DFT results

Ba7Pd(BO3)6 (R-3), T = 300 K; DFT-r2SCAN; median MFP of heat-carrying phonons: 20 nm; median vg of heat-carrying phonons: 2.0 km s⁻¹; median heat-carrier lifetime: 9.3 ps
K6CuSi2O8 (P-1), T = 300 K; DFT-r2SCAN; median MFP of heat-carrying phonons: 9.6 nm; median vg of heat-carrying phonons: 2.4 km s⁻¹; median heat-carrier lifetime: 3.3 ps
β-GaO(OH), T = 600 K; DFT-r2SCAN; median MFP of heat-carrying phonons: 11 nm; median vg of heat-carrying phonons: 3.8 km s⁻¹; median heat-carrier lifetime: 2.6 ps
Ge2V2O7 (C2/c), T = 300 K; r2SCAN+U; median MFP of heat-carrying phonons: 60 nm; median vg of heat-carrying phonons: 2.9 km s⁻¹; median heat-carrier lifetime: 18 ps
Y2O2(SO4) (C2/c), T = 600 K; DFT-r2SCAN; median MFP of heat-carrying phonons: 4.3 nm; median vg of heat-carrying phonons: 2.7 km s⁻¹; median heat-carrier lifetime: 1.6 ps
V2O3(SeO4)2 (C2/c), T = 600 K; DFT-r2SCAN; median MFP of heat-carrying phonons: 9.4 nm; median vg of heat-carrying phonons: 2.5 km s⁻¹; median heat-carrier lifetime: 3.4 ps
Sr3PbF8 (I4/mmm), at 300 K; DFT-r2SCAN; median MFP of heat-carrying phonons: 31 nm; median vg of heat-carrying phonons: 2.3 km s⁻¹; median heat-carrier lifetime: 12 ps
cubic InAs (F-43m), T = 600 K; r2SCAN+rVV10; median MFP of heat-carrying phonons: 170 nm; median vg of heat-carrying phonons: 2.2 km s⁻¹; median heat-carrier lifetime: 69 ps
LaHf2F11 (Ibam), T = 300 K; DFT-r2SCAN; median MFP of heat-carrying phonons: 1.8 nm; median vg of heat-carrying phonons: 2.0 km s⁻¹; median heat-carrier lifetime: 1.1 ps
La2MnGaO6 (P21/c), T = 300 K; r2SCAN+U; median MFP of heat-carrying phonons: 39 nm; median vg of heat-carrying phonons: 3.0 km s⁻¹; median heat-carrier lifetime: 11 ps
beta-GaSe (P63/mmc), T = 300 K; r2SCAN+rVV10; median MFP of heat-carrying phonons: 140 nm; median vg of heat-carrying phonons: 2.1 km s⁻¹; median heat-carrier lifetime: 51 ps
Rb3AsSe4 (Pnma), T = 300 K; r2SCAN+rVV10; median MFP of heat-carrying phonons: 11 nm; median vg of heat-carrying phonons: 1.3 km s⁻¹; median heat-carrier lifetime: 7.2 ps
SrMgVF6 (P-31c), at 300 K; r2SCAN+U; median MFP of heat-carrying phonons: 25 nm; median vg of heat-carrying phonons: 2.7 km s⁻¹; median heat-carrier lifetime: 8.5 ps
BaCo2V2O8 (I41/acd), T = 300 K; r2SCAN+U; median MFP of heat-carrying phonons: 21 nm; median vg of heat-carrying phonons: 2.5 km s⁻¹; median heat-carrier lifetime: 7.9 ps
Nd3Au3Bi4 (I-43d), T = 600 K; r2SCAN+rVV10; median MFP of heat-carrying phonons: 24 nm; median vg of heat-carrying phonons: 1.6 km s⁻¹; median heat-carrier lifetime: 12 ps
In2TeSe2 (I41md), T = 600 K; r2SCAN+rVV10; median MFP of heat-carrying phonons: 19 nm; median vg of heat-carrying phonons: 1.3 km s⁻¹; median heat-carrier lifetime: 14 ps
YCoB2 (Pnma), T = 300 K; DFT-r2SCAN; median MFP of heat-carrying phonons: 91 nm; median vg of heat-carrying phonons: 3.7 km s⁻¹; median heat-carrier lifetime: 26 ps
Ca5P8 (C2/m), T = 300 K; DFT-r2SCAN; median MFP of heat-carrying phonons: 29 nm; median vg of heat-carrying phonons: 3.3 km s⁻¹; median heat-carrier lifetime: 7.7 ps
Ag2CdSiTe3Se (Cm), at 300 K; r2SCAN+rVV10; median MFP of heat-carrying phonons: 14 nm; median vg of heat-carrying phonons: 1.4 km s⁻¹; median heat-carrier lifetime: 10 ps
SrMnAsF (P4/nmm), T = 600 K; DFT-r2SCAN; median MFP of heat-carrying phonons: 12 nm; median vg of heat-carrying phonons: 2.4 km s⁻¹; median heat-carrier lifetime: 4.7 ps
In2RhS4 (Imma), T = 300 K; DFT-r2SCAN; median MFP of heat-carrying phonons: 58 nm; median vg of heat-carrying phonons: 2.1 km s⁻¹; median heat-carrier lifetime: 22 ps
Lu2CAt2 (P-3m1), T = 600 K; r2SCAN+rVV10; median MFP of heat-carrying phonons: 9.7 nm; median vg of heat-carrying phonons: 1.8 km s⁻¹; median heat-carrier lifetime: 5.5 ps
Ca2HfSnO6 (P21/c), T = 300 K; DFT-r2SCAN; median MFP of heat-carrying phonons: 45 nm; median vg of heat-carrying phonons: 3.3 km s⁻¹; median heat-carrier lifetime: 10 ps
InS (R3m), at 600 K; r2SCAN+rVV10; median MFP of heat-carrying phonons: 34 nm; median vg of heat-carrying phonons: 1.9 km s⁻¹; median heat-carrier lifetime: 16 ps
TlCuAsO4 (C2/c), T = 600 K; DFT-r2SCAN; median MFP of heat-carrying phonons: 1.3 nm; median vg of heat-carrying phonons: 1.4 km s⁻¹; median heat-carrier lifetime: 1.4 ps
CuGaTeSe (R3m), T = 300 K; r2SCAN+rVV10; median MFP of heat-carrying phonons: 38 nm; median vg of heat-carrying phonons: 1.9 km s⁻¹; median heat-carrier lifetime: 22 ps
V2SiO4 (Fd-3m), T = 600 K; r2SCAN+U; median MFP of heat-carrying phonons: 38 nm; median vg of heat-carrying phonons: 4.4 km s⁻¹; median heat-carrier lifetime: 8.3 ps
Mg3WN4 (Pmn21), T = 300 K; DFT-r2SCAN; median MFP of heat-carrying phonons: 210 nm; median vg of heat-carrying phonons: 3.4 km s⁻¹; median heat-carrier lifetime: 56 ps
CuAu-ordered GaAlAs2 (P-4m2), at 300 K; DFT-r2SCAN; median MFP of heat-carrying phonons: 240 nm; median vg of heat-carrying phonons: 2.7 km s⁻¹; median heat-carrier lifetime: 77 ps
K4PbO4 (P-1), T = 300 K; DFT-r2SCAN; median MFP of heat-carrying phonons: 15 nm; median vg of heat-carrying phonons: 1.8 km s⁻¹; median heat-carrier lifetime: 7.0 ps
TlPrTe2 (R-3m), T = 300 K; r2SCAN+rVV10; median MFP of heat-carrying phonons: 17 nm; median vg of heat-carrying phonons: 1.4 km s⁻¹; median heat-carrier lifetime: 11 ps
BeZnGe2As4 (I-4), at 300 K; DFT-r2SCAN; median MFP of heat-carrying phonons: 300 nm; median vg of heat-carrying phonons: 2.6 km s⁻¹; median heat-carrier lifetime: 100 ps